Simulation summary

r2SCAN meta-GGA gives Ni3FeLa2As4 (P-4m2) a shear modulus of 57.5 GPa, a Young's modulus of 148 GPa, a Poisson ratio of 0.29, a theoretical density of 7.77 g/cm3, a bulk modulus (K) of 115 GPa and a Ranganathan–Ostoja-Starzewski anisotropy index of 0.23.